First-principles data

BN (P-6m2) / r2SCAN+rVV10 / cell volume: 35.23 Å³ / number of formula units Z: 2
orthorhombic Ti2MoN4 (Pnnm) / r2SCAN / cell volume: 292.9 Å³ / number of atoms in the cell: 28 / volume per atom: 10.46 Å³
tetragonal BaAl2ZrO6 (P4/mmm) / PET-OMAD-S (machine-learned potential) / cell volume: 104.1 Å³ / number of formula units Z: 1
rhombohedral ordered In0.75Al0.25As0.75Sb0.25 (R3m) / AM05 / cell volume (hexagonal axes): 692.2 Å³ / number of atoms in the cell: 24
Sc2InGaN4 (C2/m) / PBEsol / cell volume (16 atoms): 177.9 Å³ / volume per atom: 11.12 Å³
CoNi3Si8 (Cmmm) / PBEsol / cell volume: 306.9 Å³ / number of atoms in the cell: 24
monoclinic Zn2ThGe4O12 (C2/m) / r2SCAN / cell volume (38 atoms): 422.9 Å³
rock-salt LiCl (Fm-3m) / optB88-vdW / cell volume: 133.1 Å³ / number of formula units Z: 4
tetragonal ZnSnSb2 (I-42d) / r2SCAN+rVV10 / cell volume: 497.0 Å³ / number of formula units Z: 4
tetragonal Ca2AgInSe4 (I-42m) / r2SCAN / cell volume (Z = 2): 506.9 Å³ / volume per atom: 31.68 Å³
monoclinic ordered As2Te2Se0.5S0.5 (P2/m) / rVV10 / cell volume: 273.8 Å³ / number of atoms in the cell: 10 / volume per atom: 27.38 Å³
CdZn2Se3 (I-4m2) / PBE+D4 / cell volume: 295.9 Å³ / number of formula units Z: 2
orthorhombic ordered Cd0.5Hg0.5Te (Pmn2_1) / PBE / cell volume (8 atoms): 292.7 Å³
Sc3BiS6 (P21/m) / LDA / cell volume: 397.2 Å³ / number of atoms in the cell: 20
rhombohedral InCr2SbO6 (R3) / PBE+U / cell volume (hexagonal axes, 30 atoms): 356.1 Å³ / volume per atom: 11.87 Å³
rhombohedral AgSbTe3 (R-3m) / r2SCAN+rVV10 / cell volume (hexagonal axes): 846.9 Å³ / number of atoms in the cell: 30
Ca2CdTeO6 (R3) / SevenNet-l3i5+D3(BJ) (machine-learned potential) / cell volume (hexagonal axes, Z = 3): 402.8 Å³ / volume per atom: 13.43 Å³
cubic AgAt (F-43m) / r2SCAN+rVV10 / cell volume: 300.3 Å³ / number of atoms in the cell: 8
Ta2GaC MAX phase (P6_3/mmc) / PBEsol / cell volume (8 atoms): 111.7 Å³
monoclinic Cu3O(BO3)F (P2_1/c) / r2SCAN / cell volume (Z = 4): 366.8 Å³
La2OSeF2 (R-3m) / SevenNet-l3i5 (machine-learned potential) / cell volume (hexagonal axes, Z = 6): 670.5 Å³ / volume per atom: 18.63 Å³
cubic BaCl (Fm-3m) / PBE / cell volume: 259.6 Å³ / number of atoms in the cell: 8
cubic Sr6Sn2NS (Fm-3m) / r2SCAN+rVV10 / cell volume: 1261 Å³ / number of formula units Z: 4 / volume per atom: 31.53 Å³
trigonal ordered Si0.5Sn0.5 (P-3m1) / GFN1-xTB (tight binding) / cell volume: 219.6 Å³ / number of atoms in the cell: 8
orthorhombic Cd2SiO4 (Fddd) / r2SCAN / cell volume (Z = 8): 700.6 Å³ / volume per atom: 12.51 Å³
trigonal ZrCr2N3 (P-3m1) / PET-OMat-S (machine-learned potential) / cell volume (6 atoms): 59.63 Å³
NbPt (P4/mmm) / PBEsol / cell volume: 31.68 Å³ / number of atoms in the cell: 2
KTi2CO2 (P-3m1) / r2SCAN / cell volume: 69.24 Å³ / number of formula units Z: 1 / volume per atom: 11.54 Å³
B19 TiPd (Pmma) / rVV10 / cell volume (Z = 2): 63.96 Å³
Heusler TiNi2In / MACE-MPA-0 (machine-learned potential) / cell volume (Z = 4): 230.1 Å³
CsLaS2 (R-3m) / PET-MAD-S 1.6 (machine-learned potential) / cell volume (hexagonal axes, Z = 3): 389.6 Å³
trigonal NaCaGdF6 (P3) / r2SCAN / cell volume (Z = 1): 111.6 Å³